Computed values

crystal, space group, method, remark, result
Zn0.69In0.31O1.155 glass, -, r²SCAN+rVV10, a learned potential made the glass; this method failed its lab check; its conductivities tend to be low, kAF (T = 100 K) 0.478 W/(m K); kAF (T = 150 K) 0.613 W/(m K); kAF (T = 200 K) 0.703 W/(m K); kAF (T = 250 K) 0.763 W/(m K); kAF (T = 400 K) 0.853 W/(m K); kAF (T = 500 K) 0.879 W/(m K)
Sc2C, P63/mmc, r2SCAN, -, Sc 3d electron count per atom (filled states) 1.7; barycentre of the filled part of the Sc 3d band referenced to the Fermi energy -1.92 eV; C 2p electron count per atom (filled states) 3.5; barycentre of the filled part of the C 2p band referenced to the Fermi energy -2.44 eV